- C4H14Cl2NO8Sm [P21]: r2SCAN+rVV10 and r2SCAN phonon frequency ω of the mode with the highest Raman intensity 3596 cm⁻¹, Raman peak area percent (strongest line) 6, scattering efficiency of the most intense Raman band 27 ×10⁻⁹ per cm per sr, spectrally integrated Raman efficiency (all bands) 460 ×10⁻⁹ per cm per sr, isotropic average of the electronic dielectric tensor 2.55